Computed values

Within r2SCAN, CaIr₂Ge₂(101) surface [No. 139] (Ge-terminated, with Ir beneath) is found to have a vacuum work function of 4.44 eV.
Within HSE06, V₃CrAl₂C₂(11-20) surface [No. 156] (thickness t = 7.2 Å) is found to have a vacuum work function of 3.73 eV.
The (100) surface of ScIr2Ga [P4/mmm] (ending in ScIr over IrGa) was studied in r2SCAN, where its vacuum work function equals 4.32 eV.
Experimentally, Cu3N (Pm-3m) has a work function of 5.06 eV. Within r2SCAN, cubic Cu₃N(110) surface (CuN-terminated, with 2 Cu beneath) is found to have a vacuum work function of 5.54 eV.
Mo₅Al₂₂(010) surface [No. 43] (Al-terminated, with Al and Mo beneath) was studied in r2SCAN, where its vacuum work function equals 4.07 eV.
The (10-11) surface of Ca2PdAl3 [P63/mmc] (ending in half a plane of Pd over Al) was studied in r2SCAN, where its vacuum work function equals 3.06 eV.
Within r2SCAN, NbRh₂Cu(001) surface [No. 123] (terminated by 2 Rh, with NbCu beneath) is found to have a vacuum work function of 4.69 eV.
Within HSE06, Ti₄CO(110) surface [No. 109] (thickness t = 7.4 Å) is found to have a vacuum work function of 3.20 eV.
Within HSE06, the (11-20) surface of ScHfN2 [R-3m] (6.3 Å film) is found to have a vacuum work function of 3.01 eV.
NdNiGe₃(001) surface [No. 65] (NiGe₂-terminated, with NdGe beneath) was studied in r2SCAN, where its vacuum work function equals 5.05 eV.
SrMg₄Ge₂(110) surface [No. 136] (terminated by half a plane of Mg, with Sr₂Ge₂ beneath) was studied in r2SCAN, where its vacuum work function equals 3.28 eV.
Within r2SCAN, the (0001) surface of NiFe5O8 [R-3m] (ending in Ni over Fe) is found to have a vacuum work function of 3.00 eV.
Ti₂V₂C₃(001) surface [No. 12] (V-terminated, with C beneath) was studied in r2SCAN, where its vacuum work function equals 3.65 eV.
Within r2SCAN, Heusler Ru₂FeSn(111) surface (Ru-terminated, with Fe beneath) is found to have a vacuum work function of 3.92 eV.
Within r2SCAN+rVV10, RuAl₁₂(001) surface [No. 204] (thickness t = 7.5 Å) is found to have a vacuum work function of 3.98 eV.
Within r2SCAN, inverse perovskite Ti₃InC(110) surface (terminated by 2 Ti, with TiInC beneath) is found to have a vacuum work function of 3.28 eV.
Zr₈Re(11-3) surface [No. 12] was studied in r2SCAN, where its vacuum work function equals 4.08 eV.
A (100)-oriented film of LaCoNiP₂ (approximately 8 Å thick) was studied in r2SCAN (remark: doubtful), where its vacuum work function equals 3.81 eV.
Within r2SCAN+rVV10, Zr₆Mn₇(112) surface [No. 12] is found to have a vacuum work function of 3.80 eV.
La₃Ni₂Ge₄(100) surface [No. 12] (La-terminated, with Ge and Ni beneath) was studied in r2SCAN, where its vacuum work function equals 2.45 eV.
Y₄SiSe₃(100) surface [No. 139] (thickness t = 11.4 Å) was studied in PBEsol (remark: doubtful), where its vacuum work function equals 3.00 eV.
Within r2SCAN, Mn₂Pt₅Ga(221) surface [No. 65] is found to have a vacuum work function of 5.04 eV.
The (010) surface of Y5Ir2In4 [Pbam] (ending in half a plane of Y over In) was studied in r2SCAN, where its vacuum work function equals 3.37 eV.
EuBi₂S₄(101) surface [No. 62] (terminated by 2 S, with Bi and Eu beneath) was studied in r2SCAN, where its vacuum work function equals 4.81 eV.